Computed values

compound & space group & functional & result \\
\hline
BaSrZn4 & Immm & DFT (r2SCAN) & energy above hull 18 meV/atom; cohesive energy 1.84 eV/atom; states at Fermi level 0.69 per eV per atom; unenhanced Sommerfeld coefficient 9.72 mJ/(mol K²); density 5.05 g/cm³ \\
Y5Cu2Sn & I4/mcm, no. 140 & DFT (r2SCAN) & energy above hull 23 meV/atom; cohesive energy 4.34 eV/atom; states at Fermi level 0.90 per eV per atom; unenhanced Sommerfeld coefficient 16.96 mJ/(mol K²); density 5.63 g/cm³; formation energy with spin-orbit coupling -0.388 eV/atom \\
YSc2Ga4 & I4/mmm, no. 139 & DFT (r2SCAN) & energy above hull 54 meV/atom; cohesive energy 4.03 eV/atom; states at Fermi level 0.65 per eV per atom; unenhanced Sommerfeld coefficient 10.64 mJ/(mol K²); density 5.45 g/cm³ \\
Sc4FeRh & C2/c, no. 15 & DFT (r2SCAN) & energy above hull 107 meV/atom; cohesive energy 4.68 eV/atom; states at Fermi level 0.80 per eV per atom; unenhanced Sommerfeld coefficient 11.34 mJ/(mol K²); density 4.70 g/cm³ \\
YCr4Fe8 & I4/mmm, no. 139 & DFT (r2SCAN) & energy above hull 197 meV/atom; cohesive energy 4.07 eV/atom; states at Fermi level 0.74 per eV per atom; unenhanced Sommerfeld coefficient 22.6 mJ/(mol K²); density 7.34 g/cm³ \\
CsIrP & P4/nmm & r2SCAN+rVV10 & energy above hull 0.0 meV/atom; cohesive energy 4.61 eV/atom; states at Fermi level 0.34 per eV per atom; unenhanced Sommerfeld coefficient 2.43 mJ/(mol K²); density 6.39 g/cm³; formation energy with spin-orbit coupling -0.615 eV/atom \\
Nb3Mn2Al3 & Immm, no. 71 & DFT (r2SCAN) & energy above hull 66 meV/atom; cohesive energy 4.82 eV/atom; states at Fermi level 0.51 per eV per atom; unenhanced Sommerfeld coefficient 9.60 mJ/(mol K²); density 6.13 g/cm³ \\
GdMg2Cu9 & P63/mmc & DFT (r2SCAN) & energy above hull 0.0 meV/atom; cohesive energy 3.70 eV/atom; states at Fermi level 0.40 per eV per atom; unenhanced Sommerfeld coefficient 11.3 mJ/(mol K²); density 7.52 g/cm³ \\
Y2PSe & R-3m, no. 166 & DFT (r2SCAN) & energy above hull 0.0 meV/atom; cohesive energy 5.59 eV/atom; states at Fermi level 0.33 per eV per atom; unenhanced Sommerfeld coefficient 3.12 mJ/(mol K²); density 5.09 g/cm³ \\
Hf2PdAl8 & P4/mmm, no. 123 & DFT (r2SCAN) & energy above hull 44 meV/atom; cohesive energy 4.60 eV/atom; states at Fermi level 0.36 per eV per atom; unenhanced Sommerfeld coefficient 9.2 mJ/(mol K²); density 6.07 g/cm³; formation energy with spin-orbit coupling -0.457 eV/atom \\
MnAu3Zn2 & P4/mmm, no. 123 & DFT (r2SCAN) & energy above hull 10 meV/atom; cohesive energy 3.00 eV/atom; states at Fermi level 0.29 per eV per atom; unenhanced Sommerfeld coefficient 4.08 mJ/(mol K²); density 13.49 g/cm³; formation energy with spin-orbit coupling -0.268 eV/atom \\
ScPtIn & P-62m, no. 189 & DFT (r2SCAN) & energy above hull 0.0 meV/atom; cohesive energy 5.06 eV/atom; states at Fermi level 0.75 per eV per atom; unenhanced Sommerfeld coefficient 5.31 mJ/(mol K²); density 10.12 g/cm³; formation energy with spin-orbit coupling -1.018 eV/atom \\
CoMn3N4 & I-42m & DFT (r2SCAN) & energy above hull 93 meV/atom; cohesive energy 4.55 eV/atom; states at Fermi level 0.43 per eV per atom; unenhanced Sommerfeld coefficient 8.08 mJ/(mol K²); density 5.33 g/cm³ \\
Hf5Sn3S & P6_3/mcm, no. 193 & DFT (r2SCAN) & energy above hull 0.0 meV/atom; cohesive energy 5.71 eV/atom; states at Fermi level 0.38 per eV per atom; unenhanced Sommerfeld coefficient 8.01 mJ/(mol K²); density 11.64 g/cm³; formation energy with spin-orbit coupling -0.768 eV/atom \\
PtTeSe & P3m1 & r2SCAN+rVV10 & energy above hull 14 meV/atom; cohesive energy 4.20 eV/atom; states at Fermi level 0.30 per eV per atom; unenhanced Sommerfeld coefficient 2.10 mJ/(mol K²); density 9.82 g/cm³; formation energy with spin-orbit coupling -0.402 eV/atom \\
BaAuGa2Si & Imm2, no. 44 & DFT (r2SCAN) & energy above hull 57 meV/atom; cohesive energy 3.65 eV/atom; states at Fermi level 0.34 per eV per atom; unenhanced Sommerfeld coefficient 3.95 mJ/(mol K²); density 7.64 g/cm³; formation energy with spin-orbit coupling -0.496 eV/atom \\
HfMn & Fd-3m, no. 227 & DFT (r2SCAN) & energy above hull 13 meV/atom; cohesive energy 4.93 eV/atom; states at Fermi level 0.72 per eV per atom; unenhanced Sommerfeld coefficient 3.38 mJ/(mol K²); density 11.03 g/cm³; formation energy with spin-orbit coupling -0.136 eV/atom \\
Chevrel phase YbMo6Se8 & - & DFT (r2SCAN) & energy above hull 0.0 meV/atom; cohesive energy 4.56 eV/atom; states at Fermi level 0.86 per eV per atom; unenhanced Sommerfeld coefficient 30.3 mJ/(mol K²); density 7.34 g/cm³; formation energy with spin-orbit coupling -0.825 eV/atom \\
BaN & C2/m, no. 12 & r2SCAN+rVV10 & energy above hull 63 meV/atom; cohesive energy 4.16 eV/atom; states at Fermi level 0.68 per eV per atom; unenhanced Sommerfeld coefficient 3.20 mJ/(mol K²); density 4.27 g/cm³ \\
RbV2TeO8 & P-3, no. 147 & DFT (r2SCAN) & energy above hull 66 meV/atom; cohesive energy 4.96 eV/atom; states at Fermi level 0.34 per eV per atom; unenhanced Sommerfeld coefficient 9.7 mJ/(mol K²); density 3.76 g/cm³; formation energy with spin-orbit coupling -2.029 eV/atom \\
Ca2Pd21Si6 & Fm-3m & DFT (r2SCAN) & energy above hull 0.0 meV/atom; cohesive energy 4.75 eV/atom; states at Fermi level 0.28 per eV per atom; unenhanced Sommerfeld coefficient 19.4 mJ/(mol K²); density 9.19 g/cm³ \\
NbSn & Cmcm, no. 63 & DFT (r2SCAN) & energy above hull 70 meV/atom; cohesive energy 4.94 eV/atom; states at Fermi level 0.47 per eV per atom; unenhanced Sommerfeld coefficient 2.24 mJ/(mol K²); density 8.53 g/cm³; formation energy with spin-orbit coupling -0.100 eV/atom \\
Ba2CaAg & P4mm, no. 99 & DFT (r2SCAN) & energy above hull 38 meV/atom; cohesive energy 2.38 eV/atom; states at Fermi level 0.50 per eV per atom; unenhanced Sommerfeld coefficient 4.76 mJ/(mol K²); density 4.06 g/cm³ \\
Hf2ZrTaFe8 & P3m1, no. 156 & DFT (r2SCAN) & energy above hull 19 meV/atom; cohesive energy 5.49 eV/atom; states at Fermi level 0.58 per eV per atom; unenhanced Sommerfeld coefficient 16.4 mJ/(mol K²); density 10.35 g/cm³; formation energy with spin-orbit coupling -0.183 eV/atom \\
Zr4AlPN2 & P-6m2, no. 187 & DFT (r2SCAN) & energy above hull 114 meV/atom; cohesive energy 6.33 eV/atom; states at Fermi level 0.28 per eV per atom; unenhanced Sommerfeld coefficient 5.36 mJ/(mol K²); density 5.90 g/cm³ \\
CaLaCo4As4 & P4/mmm, no. 123 & DFT (r2SCAN) & energy above hull 33 meV/atom; cohesive energy 4.32 eV/atom; states at Fermi level 0.49 per eV per atom; unenhanced Sommerfeld coefficient 11.6 mJ/(mol K²); density 7.07 g/cm³ \\
Ca2Pd3PtGa4 & P-4m2 & DFT (r2SCAN) & energy above hull 29 meV/atom; cohesive energy 4.15 eV/atom; states at Fermi level 0.50 per eV per atom; unenhanced Sommerfeld coefficient 11.8 mJ/(mol K²); density 7.78 g/cm³; formation energy with spin-orbit coupling -0.794 eV/atom \\
Pd2CuZn & Fm-3m, no. 225 & DFT (r2SCAN) & energy above hull 0.0 meV/atom; cohesive energy 3.81 eV/atom; states at Fermi level 0.16 per eV per atom; unenhanced Sommerfeld coefficient 1.48 mJ/(mol K²); density 10.51 g/cm³ \\
BaInGa3 & I4mm, no. 107 & DFT (r2SCAN) & energy above hull 30 meV/atom; cohesive energy 3.07 eV/atom; states at Fermi level 0.30 per eV per atom; unenhanced Sommerfeld coefficient 3.60 mJ/(mol K²); density 6.26 g/cm³ \\
Mo3Cr3Si2 & R32, no. 155 & DFT (r2SCAN) & energy above hull 74 meV/atom; cohesive energy 4.78 eV/atom; states at Fermi level 0.53 per eV per atom; unenhanced Sommerfeld coefficient 10.08 mJ/(mol K²); density 7.94 g/cm³ \\
MgRh4Zn2Si & P4/mmm, no. 123 & DFT (r2SCAN) & energy above hull 6 meV/atom; cohesive energy 4.55 eV/atom; states at Fermi level 0.27 per eV per atom; unenhanced Sommerfeld coefficient 5.12 mJ/(mol K²); density 9.28 g/cm³ \\
Rh5Sn7 & I4mm, no. 107 & DFT (r2SCAN) & energy above hull 0.0 meV/atom; cohesive energy 4.62 eV/atom; states at Fermi level 0.35 per eV per atom; unenhanced Sommerfeld coefficient 10.0 mJ/(mol K²); density 9.46 g/cm³; formation energy with spin-orbit coupling -0.448 eV/atom \\